| Crystal | Space group | Case | Method | Result |
|---|---|---|---|---|
| ordered Hg0.5Cd0.5Te | P3m1, no. 156 | Te self-interstitial (Te_i) | r2SCAN+rVV10 with HSE06 band edges | unpaired-spin count for q = +2 0.00; unpaired-spin count for q = +1 1; unpaired-spin count for q = 0 0.00 |
| ordered ZnSiAs1.5P0.5 | C2, no. 5 | vacancy on the As sublattice (V_As), on the 4c site with fractional coordinates (0.25, 0.76, 0.26) | r2SCAN with HSE06 band edges | unpaired-spin count for q = +1 0.00; unpaired-spin count for q = 0 1; unpaired-spin count for q = -1 0.00; unpaired-spin count for q = -2 1 |
| Mg2Ga2SeS4 | P-3m1, no. 164 | vacancy on the Mg sublattice (V_Mg) | r2SCAN+rVV10 with HSE06 band edges | unpaired-spin count for q = +2 0.00; unpaired-spin count for q = 0 0.00; unpaired-spin count for q = -1 1; unpaired-spin count for q = -2 0.00 |